tetragonal intermetallic MgMnSn4 in I4/mcm
functional: r²SCAN
Fermi-level DOS projected onto Mn 3d orbitals (per eV per Mn atom): 0.70
Fermi-level DOS projected onto Sn 5s orbitals (per eV per Sn atom): 0.056
Fermi-level DOS projected onto Sn 5p orbitals (per eV per Sn atom): 0.39

monoclinic Y4SiAsS2 in P2/m
functional: r²SCAN
Fermi-level DOS projected onto Y 4d orbitals (per eV per Y atom): 0.33
Fermi-level DOS projected onto Si 3p orbitals (per eV per Si atom): 0.11
Fermi-level DOS projected onto As 4s orbitals (per eV per As atom): 0.002
Fermi-level DOS projected onto As 4p orbitals (per eV per As atom): 0.064
Fermi-level DOS projected onto S 3p orbitals (per eV per S atom): 0.047

PrNi2B2C in I4/mmm
functional: r²SCAN
Fermi-level DOS projected onto Pr 5d orbitals (per eV per Pr atom): 0.44
Fermi-level DOS projected onto Ni 3d orbitals (per eV per Ni atom): 0.55
Fermi-level DOS projected onto B 2p orbitals (per eV per B atom): 0.18
Fermi-level DOS projected onto C 2p orbitals (per eV per C atom): 0.065

orthorhombic intermetallic Y3Ni4 in Immm
functional: r²SCAN
Fermi-level DOS projected onto Y 4d orbitals (per eV per Y atom): 0.61
Fermi-level DOS projected onto Ni 3d orbitals (per eV per Ni atom): 0.60